DFT results

Task: estimate the GGA-PBEsol result for UAuGa in P63/mmc.
Answer: cell volume V 111.9 Å³ and number of formula units Z 2

Task: estimate the HSEsol result for CsTlLu2Se4 in P2/m, No. 10.
Answer: cell volume V 232.9 Å³ and number of atoms in the cell 8

Q: What does GGA-PBEsol give for FeCo2Ni in P2/m, No. 10?
A: The cell volume V (Z = 1) is 42.32 Å³ and the volume per atom is 10.58 Å³.

Task: estimate the r²SCAN result for Zn3VSiN5 in P2_1, No. 4.
Answer: cell volume V (20 atoms) 219.6 Å³

Q: What does HSE give for LiCdInSe3 in P1, No. 1?
A: The cell volume V (Z = 1) is 163.0 Å³ and the volume per atom is 27.17 Å³.

Q: What does PW91 give for PbFeO2 in P4/mmm, No. 123 (remark: doubtful)?
A: The cell volume V (Z = 1) is 57.14 Å³.

Q: What does r²SCAN give for In3Al2N4Sb in R3m, No. 160?
A: The cell volume V (hexagonal axes) is 498.5 Å³, the number of formula units Z is 3 and the volume per atom is 16.62 Å³.

Task: estimate the r²SCAN result for CoRuGeSi in Pmn2_1, No. 31 (remark: doubtful).
Answer: cell volume V (Z = 2) 106.7 Å³

Q: What does vdW-DF give for W2ZnC in R-3m, No. 166?
A: The cell volume V (hexagonal axes, Z = 3) is 163.5 Å³.

Task: estimate the r2SCAN+rVV10 result for LaSc2NbS6 in P2_1/c, No. 14.
Answer: cell volume V (80 atoms) 1706 Å³

Task: estimate the HSE06+D3 result for TeO2 in Pbcn.
Answer: cell volume V (Z = 4) 197.2 Å³

Q: What does r2SCAN+SOC give for Sr4Ir4TlCdSi2 in I4mm, No. 107?
A: The cell volume V (Z = 2) is 584.2 Å³.